Simulation summary

K<sub>2</sub>LiGaBi<sub>2</sub> (Ibam) was studied in r2SCAN+rVV10, where its electron DOS effective mass equals 0.86 m0, its effective conduction band density of states (300 K) equals 2e+19 cm⁻³, its splitting between the lowest and second-lowest conduction bands equals 1.08 eV, its effective hole mass equals 0.53 m0, its hole DOS effective mass equals 1.1 m0 and its effective DOS N<sub>v</sub> (T = 300 K) equals 3e+19 cm⁻³.